| formula | symmetry | theory | Y 4d PDOS at EF (states/eV/Y atom) | Cu 3d PDOS at EF (states/eV/Cu atom) | In 5s PDOS at EF (states/eV/In atom) | In 5p PDOS at EF (states/eV/In atom) |
|---|---|---|---|---|---|---|
| intermetallic YCu2In5 | Immm | r2SCAN meta-GGA | 0.58 | 0.063 | 0.078 | 0.20 |